Calculated properties

Compound; Space group; Theory; Result
orthorhombic LaGaO3; #62; rev-vdW-DF2; "unit cell volume 240.0 Å³; number of formula units Z 4"
hexagonal LaZnIn; #186; DFT-PBEsol; "unit cell volume 148.0 Å³; number of atoms in the cell 6"
rhombohedral TiSi2N4; #148; DFT-r2SCAN; "unit cell volume (hexagonal axes) 1444 Å³; number of formula units Z 18; volume per atom 11.46 Å³"
Bi2Rh2O7 pyrochlore; -; LAK; volume of the conventional unit cell (Z = 8) 1125 Å³
Ca2Ni; Cmcm; DFT-r2SCAN; volume of the unit cell (12 atoms) 340.0 Å³
trigonal HfZr2CN2; #156; DFT-PBE; "volume of the unit cell 74.21 Å³; number of atoms in the cell 6"
AuNiPdIn; P3m1; PET-OMat-S (machine-learned potential); "cell volume V 66.85 Å³; number of atoms in the cell 4; volume per atom 16.71 Å³"
orthorhombic GaAlAs2; #26; PET-MAD-S 1.6+D3(BJ) (machine-learned potential); "volume of the unit cell 180.4 Å³; number of formula units Z 2"
NaPdZr2F11; C2/m; DFT-PBE; unit-cell volume (Z = 2) 467.1 Å³
monoclinic CsTe4; #14; r2SCAN+rVV10; volume of the conventional unit cell (20 atoms) 810.4 Å³
hexagonal CsScTe2; #194; DFT-PBEsol; "conventional cell volume (8 atoms) 275.9 Å³; volume per atom 34.48 Å³"
trigonal Zn3In2S6; #156; DFT-PBE; "unit cell volume 244.8 Å³; number of formula units Z 1; volume per atom 22.25 Å³"
monoclinic Zn4S3Se; #6; PET-OMat-S (machine-learned potential); "unit cell volume 168.4 Å³; number of atoms in the cell 8"
orthorhombic TiWRu3Co2Ni; #24; MACE-MPA-0 (machine-learned potential); conventional cell volume (Z = 4) 420.7 Å³
monoclinic W4CuAgAl6; #12; DFT (LDA); "volume of the unit cell 347.0 Å³; number of formula units Z 2"
rhombohedral Ba2AuP; #160; optB88-vdW; "unit-cell volume (hexagonal axes, Z = 3) 427.6 Å³; volume per atom 35.63 Å³"